First-principles data

HSEsol predicts that Br2HfI in Pm has a unit cell volume of 284.2 Å³, a number of atoms in the cell of 8 and a volume per atom of 35.52 Å³.

rev-vdW-DF2 predicts that Hf2Se4Te2Zr in P3m1 has a volume of the unit cell (9 atoms) of 239.4 Å³.

PET-OMat-S (machine-learned potential) predicts that MnZn3 in P-6m2 (remark: not the ground state) has a conventional cell volume (Z = 1) of 57.31 Å³.

r²SCAN gives Al2O6Se in Pnnm a unit cell volume (18 atoms) of 169.0 Å³.

r²SCAN predicts that Co2Ge2Zn in Pmmn has a conventional cell volume (Z = 2) of 133.3 Å³.

rVV10 predicts that NdN in Fm-3m has a unit cell volume of 140.5 Å³ and a number of atoms in the cell of 8.

r²SCAN gives Al7As3P2Sb2 in R3m a volume of the conventional unit cell (hexagonal axes) of 1006 Å³, a number of formula units Z of 3 and a volume per atom of 23.94 Å³.

r2SCAN+D3(BJ) gives Ag3Ca3P2Sb in P-6 a cell volume of 190.0 Å³ and a number of formula units Z of 1.

r2SCAN+D4 predicts that I3S3SbY2 in P2_1/m has a volume of the unit cell (Z = 2) of 623.3 Å³.

HSE06 gives Au2BaO2Se2Sn in C2 a unit cell volume of 441.9 Å³ and a number of formula units Z of 2.

HSE12s predicts that GaGe2Mn2Zn in Cmcm (remark: doubtful) has a unit cell volume (24 atoms) of 430.6 Å³ and a volume per atom of 17.94 Å³.

r²SCAN predicts that Ca6Ga2N in Fm-3m has a cell volume (Z = 4) of 950.8 Å³.

PBEsol predicts that MoNbSi4 in Cmmm has a cell volume V of 166.3 Å³, a number of atoms in the cell of 12 and a volume per atom of 13.86 Å³.

PET-OMAD-S (machine-learned potential) gives Ti2AlN in P63/mmc a unit cell volume of 102.9 Å³ and a number of atoms in the cell of 8.

PBEsol predicts that AlHfPd6 in Amm2 has a unit cell volume of 715.3 Å³ and a number of atoms in the cell of 48.

r2SCAN+rVV10 gives NiSn in P6_3/mmc a unit cell volume (Z = 2) of 67.21 Å³.

r²SCAN gives Co8Mn4PbSb3 in Pm-3m a cell volume V of 215.4 Å³ and a number of atoms in the cell of 16.

BLYP predicts that chalcopyrite Sb2SnZn has a cell volume (Z = 4) of 559.7 Å³.

r²SCAN gives BNOsTh in P4/nmm a volume of the unit cell (8 atoms) of 111.4 Å³ and a volume per atom of 13.92 Å³.

r2SCAN+rVV10 predicts that AuPb2Sn in I-42m has a cell volume V of 829.4 Å³, a number of formula units Z of 8 and a volume per atom of 25.92 Å³.

PBEsol gives Cd3S5SeZn3 in P1 a cell volume V of 268.6 Å³, a number of formula units Z of 1 and a volume per atom of 22.39 Å³.

PBEsol predicts that IIn in F-43m has a unit cell volume of 456.1 Å³ and a number of formula units Z of 4.

MACE-MPA-0 (machine-learned potential) predicts that Fe4RuV in F-43m has a unit cell volume (24 atoms) of 290.0 Å³ and a volume per atom of 12.08 Å³.

r²SCAN gives stillwellite-type BBaO5P a cell volume V (Z = 3) of 308.6 Å³.